First-principles data

compound; space group; case; method; remark; result
(10-1) ordered CaTa0.5Nb0.5N2 surface; P2/m, no. 10; -; r²SCAN; -; surface energy γ 1.01 J m⁻²
27R-silicon carbide; R3m, no. 160; P-on-C substitution (PC), site 3a at 0 0 0.25, in the growth that favours it most; r2SCAN with HSE06 band edges; -; "E_form at the VBM (q = +1) 0.07 eV; E_form at the VBM (q = 0) 2.94 eV"
Sr2TmNbO6; Imm2, no. 44; -; r²SCAN; 4f levels left out; "E_hull 53 meV per atom; ρ_calc 6.23 g/cc"
C6H4S4; P-1; -; rVV10; -; min. optical phonon freq. at Γ (imag. as negative) 23.87 1/cm
Ca2YNpN4; P2/m, no. 10; 237Np nuclear gamma resonance (NGR) spectrum; r²SCAN; -; δIS (Np, rel. to NpAl2) -30 mm/s
Sc2Se2S; Immm; -; r²SCAN; -; "average on-site force constant of Sc 118 N/m; average on-site force constant of Se 112 N/m; average on-site force constant of S 98 N/m"
L12-ordered CoNi3; -; j: 0.6, double counting: fixed, bands: pbesol, kelvin: 600; PBEsol+DMFT at 600 K with J = 0.6 eV and a fixed double counting; -; magnetic-ion contribution to the states at the poorer edge of the DMFT gap (0 if there is no gap or a wide band sets it) 0.00 %
Sc6TaVO2; Fm-3m, no. 225; -; HSE12s; doubtful: the run may have ended in a false, metastable or unconverged electronic or spin state; min. optical phonon freq. at Γ (imag. as negative) -696.0 1/cm
VWN2; P3m1, no. 156; neutral vacant W site (Va_{W}) (site 3 of 3), 48-atom cell, from the pure elements; vdW-DF-C09; doubtful: it includes the strain energy of another functional's geometry; formation energy -0.57 eV
hexagonal LaSeF(10-10)/cubic AgBr(100) interface; -; -; r2SCAN+rVV10; -; "interfacial work of separation 0.674 J m⁻²; minimum distance across the interface d_min 2.49 angstrom; interfacial dipole -0.914 eV"
Ba2YAlSe5; P-1; Y on Al's site; r2SCAN+rVV10 with HSE06 band edges; -; "(+/0) thermodynamic transition level above the valence band edge 0.35 eV; (+/0) thermodynamic transition level below the conduction band edge 2.18 eV"
Ta3Sb4; I4/mmm, no. 139; -; PBEsol; -; calculated VBM–CBM gap 0.00 eV